Simulation summary

Formula & Space group & Method & Result \\
\hline
cubic Ni4Ga3Si & Im-3m & r2SCAN meta-GGA & unit cell volume 185.9 Å³; number of formula units Z 2 \\
Cs3NiBr5 & C2/m & r2SCAN+U+rVV10 & conventional cell volume (Z = 4) 1353 Å³ \\
rhombohedral LaYSnSe & R3m & OFR2 & cell volume V (hexagonal axes, 12 atoms) 344.8 Å³ \\
orthorhombic ScOH & Fddd & MACE-MPA-0 (machine-learned potential) & conventional cell volume (Z = 16) 536.0 Å³ \\
hexagonal Ca3PtSn5 & P-62m & r2SCAN meta-GGA & volume of the conventional unit cell (9 atoms) 235.0 Å³ \\
KBBF (KBe2BO3F2) & - & SevenNet-l3i5 (machine-learned potential) & volume of the conventional unit cell (hexagonal axes) 335.7 Å³; number of atoms in the cell 27 \\
cubic Sr2PdPt & Fm-3m & DFT (PBE) & conventional cell volume 406.7 Å³; number of atoms in the cell 16 \\
orthorhombic BeHCl & Cmc2_1 & r2SCAN+rVV10 & cell volume (12 atoms) 170.4 Å³ \\